Lu2O3(100)/Gd3NbO7(010) heterointerface / r2SCAN+rVV10 with HSE06 band edges (remark: 4f levels left out) / valence offset (film less substrate): -0.84 eV / conduction offset (film less substrate): 0.62 eV
SrTiO3(100)/t-ZrO2(001) heterointerface / r2SCAN+rVV10 with HSE06 band edges / valence offset (film less substrate): 1.08 eV / conduction offset (film less substrate): -1.27 eV
PbO(100)/CaMg2Sb2(10-11) heterointerface / r2SCAN+rVV10 with HSE06 band edges / valence offset (film less substrate): -2.04 eV / conduction offset (film less substrate): -0.320 eV
GaAs(100)/BeTe(100) heterointerface, fit 2 / r2SCAN+rVV10 / valence offset (film less substrate): -0.12 eV
F-43m GaSb(110) on I-42d CuAlTe2(110) / HSE06 hybrid DFT / valence offset (film less substrate): 0.66 eV
BaO(100)/BaHCl(001) heterointerface / r2SCAN+rVV10 with HSE06 band edges / valence offset (film less substrate): 2.21 eV / conduction offset (film less substrate): 1.00 eV
F-43m InSb(110) on P-4m2 AlGaAs2(112) [zincblende (110)] / r2SCAN+rVV10 with HSE06 band edges / valence offset (film less substrate): 0.59 eV / conduction offset (film less substrate): -1.07 eV
MnS(100)/CuGaS2(110) heterointerface / r2SCAN+rVV10 with HSE06 band edges / valence offset (film less substrate): -0.389 eV / conduction offset (film less substrate): 0.247 eV
Ca2Sn(100)/ZnSiO3(100) heterointerface / r2SCAN+rVV10 with HSE06 band edges / valence offset (film less substrate): 4.93 eV / conduction offset (film less substrate): -0.239 eV
LaBO3(100)/AsS2(100) heterointerface / r2SCAN+rVV10 with HSE06 band edges / valence offset (film less substrate): -2.08 eV / conduction offset (film less substrate): 2.61 eV
Ga2Te5(121)/CdSnAs2(100) heterointerface / r2SCAN+rVV10 with HSE06 band edges / valence offset (film less substrate): -0.42 eV / conduction offset (film less substrate): 0.88 eV
cubic GaN(110)/SrZnO2(001) heterointerface / r2SCAN+rVV10 with HSE06 band edges / valence offset (film less substrate): 0.74 eV / conduction offset (film less substrate): -0.12 eV